Tl2MnBr2Cl2 in C2/m / r²SCAN+U+rVV10 / unit-cell volume (Z = 2) 409.4 Å³
CuMgBe$_{2}$AlO$_{5}$ in No. 160 / r2SCAN / volume of the conventional unit cell (hexagonal axes, Z = 3) 261.6 Å³